Simulation summary

Task: estimate the r²SCAN+rVV10 result for C$_{16}$H$_{12}$FeO$_{2}$Se in P$\bar{1}$, #2.
Answer: electron density of states mass 5.5 m_e, effective density of conduction states at 300 K 3.3e+20 per cm³, distance to the next conduction band 0.22 eV, hole mass 5.5 m_e, hole density of states mass 9.1 m_e and effective density of valence states at 300 K 6.9e+20 per cm³

Task: estimate the DFT-r2SCAN result for CNGS (NbGa$_{3}$Ca$_{3}$Si$_{2}$O$_{14}$).
Answer: electron density of states mass 3.1 m_e, effective density of conduction states at 300 K 1.4e+20 per cm³, distance to the next conduction band 0.40 eV, hole mass 8.3 m_e, hole density of states mass 15 m_e and effective density of valence states at 300 K 1.4e+21 per cm³

Task: estimate the r²SCAN+rVV10 result for the barium terbium silver telluride BaTbAgTe$_{3}$ in Cmcm, #63.
Answer: electron density of states mass 0.65 m_e, effective density of conduction states at 300 K 1.3e+19 per cm³, distance to the next conduction band 0.25 eV, hole mass 0.44 m_e, hole density of states mass 0.50 m_e and effective density of valence states at 300 K 8.8e+18 per cm³

Q: What does DFT-r2SCAN give for the potassium lithium thorium oxide K$_{2}$Li$_{2}$ThO$_{4}$ in C2/m, #12?
A: The electron density of states mass is 0.56 m_e, the effective density of conduction states at 300 K is 1e+19 per cm³, the distance to the next conduction band is 0.99 eV, the hole mass is 3.6 m_e, the hole density of states mass is 5.4 m_e and the effective density of valence states at 300 K is 3.1e+20 per cm³.

Q: What does DFT-r2SCAN give for KCeN$_{4}$H$_{8}$ in C2/c, #15?
A: The electron density of states mass is 0.45 m_e, the effective density of conduction states at 300 K is 7.6e+18 per cm³, the distance to the next conduction band of its spin is 0.44 eV, the distance to the conduction bottom of the other spin is 0.02 eV, the hole density of states mass is 18 m_e and the effective density of valence states at 300 K is 1.9e+21 per cm³.

Q: What does r²SCAN+rVV10 give for Mg<sub>2</sub>Te<sub>6</sub>Tl<sub>3</sub>U in C2/m, no. 12?
A: The electron density of states mass is 3.6 m_e, the effective density of conduction states at 300 K is 1.7e+20 per cm³, the distance to the next conduction band of its spin is 0.08 eV, the hole mass is 3.4 m_e, the hole density of states mass is 3.9 m_e and the effective density of valence states at 300 K is 2e+20 per cm³.

Q: What does DFT-r2SCAN give for K2ScCrS4 in P2/m?
A: The electron density of states mass is 2.0 m_e, the effective density of conduction states at 300 K is 7.3e+19 per cm³, the distance to the next conduction band of its spin is 0.23 eV, the hole mass is 1.3 m_e, the hole density of states mass is 2.0 m_e and the effective density of valence states at 300 K is 6.8e+19 per cm³.

Task: estimate the r²SCAN+rVV10 result for BaB2Te2S6 in P-1.
Answer: electron density of states mass 2.5 m_e, effective density of conduction states at 300 K 1e+20 per cm³, distance to the next conduction band 0.64 eV, hole mass 1.8 m_e, hole density of states mass 2.8 m_e and effective density of valence states at 300 K 1.2e+20 per cm³

Task: estimate the r²SCAN+rVV10 result for C$_{18}$H$_{12}$N$_{2}$S$_{2}$ in C2, #5.
Answer: electron density of states mass 7.1 m_e, effective density of conduction states at 300 K 4.8e+20 per cm³, distance to the next conduction band 0.12 eV, hole mass 3.4 m_e, hole density of states mass 3.1 m_e and effective density of valence states at 300 K 1.4e+20 per cm³